First-principles data

We ran PBEsol on CuAsS (Pbcn) (remark: doubtful: the gap is so narrow that the bands may be inverted) and found that its electron effective mass is 0.36 m_0.